crystal	space group	case	functional	harmonic heat capacity at 298 K by a learned potential [J/(mol K)]	measured
Fe3CoB4	Pm	-	a learned potential, harmonic, at constant volume, on a structure that the potential relaxed and DFT didn't	144.0	-
In2AsN	P21	-	PET-MAD, harmonic, at constant volume, on a structure that the potential relaxed and DFT didn't	87.2	-
Au₅SbS₄	P1̄	-	PET-MAD, harmonic, at constant volume, on a structure that the potential relaxed and DFT didn't	231	-
SrZnO	P4/nmm	-	PET-MAD, harmonic, at constant volume, on a structure that the potential relaxed and DFT didn't	69.3	-
MnSi₁₅N₃₂	R3̄	element: Mn	a learned potential, harmonic, at constant volume, without any electrons' part, on a structure that the potential relaxed and DFT didn't	557	-
FeCrTe₅	Pnnm	-	PET-OMat, harmonic, at constant volume, on a structure that the potential relaxed and DFT didn't	166.6	-
Ag₂ScCl₇	P1̄	-	a learned potential, harmonic, at constant volume, without any electrons' part, on a structure that the potential relaxed and DFT didn't	233	-
NiAl₈Ge	P4/mmm	-	a learned potential, harmonic, at constant volume, on a structure that the potential relaxed and DFT didn't	229	-
In₄Se₃S₂	C2/m	element: In	a learned potential, harmonic, at constant volume, without any electrons' part, on a structure that the potential relaxed and DFT didn't	215.1	-
SrSnO	C2/m	-	PET-MAD, harmonic, at constant volume, on a structure that the potential relaxed and DFT didn't	68.7	-
La2Zr2O7	Fd-3m	-	a learned potential, harmonic, at constant volume, without any electrons' part, on a structure that the potential relaxed and DFT didn't	219	-
Cu₃ScO₃	P2/c	-	PET-MAD, harmonic, at constant volume, on a structure that the potential relaxed and DFT didn't	142.1	-
ZrO₂	P4₂/nmc	-	a learned potential, harmonic, at constant volume, without any electrons' part, on a structure that the potential relaxed and DFT didn't	55.5	heat capacity = 51.6 J/(mol K) (tetragonal, ceramic, 298 K)
Ag₂Mg₂SiO₅	Ama2	-	PET-MAD, harmonic, at constant volume, on a structure that the potential relaxed and DFT didn't	185	-
Mo₈Si₁₅As	P4mm	-	a learned potential, harmonic, at constant volume, without any electrons' part, on a structure that the potential relaxed and DFT didn't	511	-
WNiCu₂	P3̄	-	a learned potential, harmonic, at constant volume, without any electrons' part, on a structure that the potential relaxed and DFT didn't	93.6	-
LaAg2Cd9	I41/amd	element: La	a learned potential, harmonic, at constant volume, without any electrons' part, on a structure that the potential relaxed and DFT didn't	293	-
ZrSnGe	Cmcm	-	PET-MAD, harmonic, at constant volume, on a structure that the potential relaxed and DFT didn't	71.7	-
W₂Si₃O₁₂	C2/c	-	a learned potential, harmonic, at constant volume, without any electrons' part, on a structure that the potential relaxed and DFT didn't	270	-
Ti₃O₃N₂	Cmcm	-	a learned potential, harmonic, at constant volume, without any electrons' part, on a structure that the potential relaxed and DFT didn't	141.6	-
SrMgIn₂O₅	Cmcm	-	PET-MAD, harmonic, at constant volume, on a structure that the potential relaxed and DFT didn't	183.6	-
CaIr₅Si₃	Pnma	-	PET-MAD, harmonic, at constant volume, on a structure that the potential relaxed and DFT didn't	201.6	-
Li2BaTe2	P-3m1	-	a learned potential, harmonic, at constant volume, without any electrons' part, on a structure that the potential relaxed and DFT didn't	117.0	-
CrTiNbO₆	P3	-	a learned potential, harmonic, at constant volume, on a structure that the potential relaxed and DFT didn't	162.9	-
double perovskite Sr₂ZnMoO₆	I4/m	-	a learned potential, harmonic, at constant volume, without any electrons' part, on a structure that the potential relaxed and DFT didn't	200	-
YAl₃S₆	C2/c	-	PET-MAD, harmonic, at constant volume, on a structure that the potential relaxed and DFT didn't	215	-
Zn₂N	R3̄m	-	PET-MAD, harmonic, at constant volume, on a structure that the potential relaxed and DFT didn't	63.3	-
BaY₃Cu₄	Pmmm	element: Ba	a learned potential, harmonic, at constant volume, without any electrons' part, on a structure that the potential relaxed and DFT didn't	193.6	-
ZrV₂O₅	Cmcm	-	PET-OMat, harmonic, at constant volume, on a structure that the potential relaxed and DFT didn't	154.4	-
Rb₂PbO₃	Cmc2₁	-	a learned potential, harmonic, at constant volume, on a structure that the potential relaxed and DFT didn't	131.4	-
C₂F₆	C2/m	-	a learned potential, harmonic, at constant volume, without any electrons' part, on a structure that the potential relaxed and DFT didn't	120.8	-
V₆CoGa	Pm3̄	-	a learned potential, harmonic, at constant volume, without any electrons' part, on a structure that the potential relaxed and DFT didn't	182.4	-